1. AlF6InMn (space group P312, No. 149): r²SCAN+U distance between the nearest aluminum and fluorine atoms 1.82 Å, distance between the nearest manganese and fluorine atoms 2.12 Å, distance between the nearest indium and fluorine atoms 2.77 Å
2. O7Sc2V2 (space group P-1, No. 2): r²SCAN+U distance between the nearest vanadium and oxygen atoms 1.74 Å, distance between the nearest scandium and oxygen atoms 2.04 Å
3. F2O6P2Sn (space group P-3, No. 147): r²SCAN+rVV10 distance between the nearest phosphorus and oxygen atoms 1.52 Å, distance between the nearest phosphorus and fluorine atoms 1.54 Å, distance between the nearest tin and oxygen atoms 2.03 Å
4. F7RbVZr (space group Cmcm, No. 63): r²SCAN+U distance between the nearest zirconium and fluorine atoms 2.03 Å, distance between the nearest vanadium and fluorine atoms 2.05 Å, distance between the nearest rubidium and fluorine atoms 2.87 Å
5. AuCuSe3 (space group Pnma, No. 62): r²SCAN distance between the nearest copper and selenium atoms 2.37 Å, distance between the nearest gold and selenium atoms 2.49 Å
6. AlMgPtRh (space group F-43m, No. 216): r²SCAN distance between the nearest magnesium and platinum atoms 2.64 Å, distance between the nearest magnesium and rhodium atoms 2.64 Å, distance between the nearest rhodium and aluminum atoms 2.64 Å
7. Ca3Co4P4 (space group I-43m, No. 217): r²SCAN distance between the nearest cobalt and phosphorus atoms 2.18 Å, distance between the nearest calcium and phosphorus atoms 2.85 Å
8. MnNa2O2 (space group C2/c, No. 15): r²SCAN+U distance between the nearest manganese and oxygen atoms 2.04 Å, distance between the nearest sodium and oxygen atoms 2.21 Å
9. Cs6NiS8Si2 (space group P-1, No. 2): r²SCAN+rVV10 distance between the nearest silicon and sulfur atoms 2.10 Å, distance between the nearest nickel and sulfur atoms 2.22 Å, distance between the nearest cesium and sulfur atoms 3.32 Å, distance between the nearest cesium and nickel atoms 3.44 Å
10. HfPdSc2 (space group P4/mmm, No. 123): r²SCAN distance between the nearest scandium and palladium atoms 2.84 Å, distance between the nearest scandium and hafnium atoms 3.16 Å
11. CsAtO3 (space group R3m): r²SCAN distance between the nearest astatine and oxygen atoms 1.94 Å, distance between the nearest cesium and oxygen atoms 3.19 Å
12. CoYZn4 (space group F-43m, No. 216): r²SCAN shortest Zn–Zn distance 2.52 Å, distance between the nearest cobalt and zinc atoms 2.98 Å, distance between the nearest yttrium and zinc atoms 2.98 Å
13. F6H3O4SSb (space group P-1, No. 2): r²SCAN+rVV10 distance between the nearest hydrogen and oxygen atoms 1.00 Å, distance between the nearest sulfur and oxygen atoms 1.41 Å, distance between the nearest hydrogen and fluorine atoms 1.53 Å, distance between the nearest antimony and fluorine atoms 1.87 Å
14. BaGa2O4 (space group Cmc21, No. 36): r²SCAN distance between the nearest gallium and oxygen atoms 1.84 Å, distance between the nearest barium and oxygen atoms 2.67 Å
15. Ba3Zn4Si4 (space group Immm): r²SCAN shortest Si–Si distance 2.45 Å, distance between the nearest zinc and silicon atoms 2.49 Å, distance between the nearest barium and zinc atoms 3.34 Å
16. Pt6SnV (space group P4/mmm, No. 123): r²SCAN shortest Pt–Pt distance 2.74 Å, distance between the nearest vanadium and platinum atoms 2.74 Å, distance between the nearest platinum and tin atoms 2.80 Å
17. Zn2GeSiAs4 (space group I-42m): r²SCAN distance between the nearest silicon and arsenic atoms 2.39 Å, distance between the nearest zinc and arsenic atoms 2.42 Å, distance between the nearest germanium and arsenic atoms 2.47 Å
18. CuSc3Te2Zr3 (space group P-62m, No. 189): r²SCAN distance between the nearest zirconium and copper atoms 2.65 Å, distance between the nearest zirconium and tellurium atoms 3.02 Å, distance between the nearest scandium and tellurium atoms 3.04 Å
19. SSnZr3 (space group Pnma, No. 62): r²SCAN distance between the nearest zirconium and sulfur atoms 2.51 Å, distance between the nearest zirconium and tin atoms 3.00 Å
20. PTa (space group I41md, No. 109): r²SCAN distance between the nearest tantalum and phosphorus atoms 2.52 Å
21. Na3MoBr7 (space group Cm): r²SCAN+U+rVV10 distance between the nearest molybdenum and bromine atoms 2.52 Å, distance between the nearest sodium and bromine atoms 2.74 Å
22. GaMg14Zn (space group Amm2, No. 38): r²SCAN distance between the nearest magnesium and zinc atoms 2.96 Å, distance between the nearest magnesium and gallium atoms 2.97 Å, shortest Mg–Mg distance 3.04 Å
23. C12H14N2OS (space group P-1, No. 2): r²SCAN+rVV10 distance between the nearest hydrogen and nitrogen atoms 1.03 Å, distance between the nearest carbon and hydrogen atoms 1.09 Å, distance between the nearest carbon and oxygen atoms 1.23 Å, distance between the nearest carbon and nitrogen atoms 1.28 Å, shortest C–C distance 1.39 Å, distance between the nearest carbon and sulfur atoms 1.76 Å
24. CrO6SbY (space group P-31c, No. 163): r²SCAN+U distance between the nearest chromium and oxygen atoms 1.92 Å, distance between the nearest antimony and oxygen atoms 1.98 Å, distance between the nearest yttrium and oxygen atoms 2.29 Å